Q: What does PBEsol give for triclinic BaB2SiS6 [P1]?
A: The unit-cell volume (Z = 1) is 186.5 Å³ and the volume per atom is 18.65 Å³.

Q: What does GFN1-xTB (tight binding) give for orthorhombic carborundum (SiC) [Cmmm]?
A: The cell volume is 122.6 Å³ and the number of atoms in the cell is 8.

Q: What does PBEsol give for trigonal CsGeBiI6 [P312]?
A: The cell volume V is 442.6 Å³ and the number of atoms in the cell is 9.

Q: What does r2SCAN+D4 give for rhombohedral ordered In0.6Ga0.4P0.8Sb0.2 [R3m]?
A: The cell volume V (hexagonal axes) is 747.9 Å³, the number of atoms in the cell is 30 and the volume per atom is 24.93 Å³.

Q: What does HSE06 give for cubic metallic silver (Ag) [Fm-3m]?
A: The conventional cell volume (4 atoms) is 70.90 Å³ and the volume per atom is 17.73 Å³.

Q: What does MACE-MPA-0 (machine-learned potential) give for WGeO4 [P-421m]?
A: The conventional cell volume (12 atoms) is 132.4 Å³.

Q: What does PBEsol give for RuO2 [P42/mnm]?
A: The volume of the conventional unit cell (6 atoms) is 61.68 Å³.

Task: estimate the r2SCAN+rVV10 result for TlScTe2 [R-3m].
Answer: unit-cell volume (hexagonal axes, Z = 3) 373.3 Å³ and volume per atom 31.11 Å³

Q: What does r2SCAN+rVV10 give for hexagonal KSnP [P63mc]?
A: The volume of the unit cell (6 atoms) is 174.3 Å³.

Task: estimate the PBEsol result for tetragonal Pd2AuIn [P4/mmm].
Answer: unit cell volume (4 atoms) 65.26 Å³

Q: What does PBEsol give for rocksalt zirconium(III) nitride [Fm-3m]?
A: The volume of the unit cell is 94.33 Å³ and the number of formula units Z is 4.

Task: estimate the LAK result for cubic Tl2SBr6 [Fm-3m].
Answer: unit cell volume (36 atoms) 1134 Å³